Computed values

Cs2CuF4 (Cmce)
functional: r²SCAN+rVV10
computed least direct gap: 1.97 eV

RbLa2FeTe5 (#140)
functional: DFT (PBE)
magnetic moment: 0.00 μB/atom

Dy3PtAl3Si2 (#189)
functional: DFT (PBE)
density: 7.79 g/cm³
states at Fermi level: 0.42 per eV per atom

vanadous chloride (#163), transition: Néel
functional: r²SCAN+U+rVV10 fit to orders, Monte Carlo
Néel temperature by the fit to orders: 178 K
experiment: VCl2 (P-3m1): Néel temperature 35.8 K

Cs2SrCl4 (I4/mmm)
functional: r²SCAN0
computed least direct gap: 7.34 eV
density: 2.99 g/cm³
energy above competing phases: 16 meV/atom

YSCl (#62)
functional: r²SCAN+D4
computed band gap: 3.66 eV

ε-TiH2 (I4/mmm), at 5 GPa
functional: DFT (PBEsol)
resistivity times mean free path, ρλ (in the basal plane): 15.81 10⁻¹⁶ Ω m²
resistivity times mean free path, ρλ (along c): 13.73 10⁻¹⁶ Ω m²

PuPt4Ge12 (Im-3)
functional: DFT (PBEsol)
magnetic moment: 0.00 μB/atom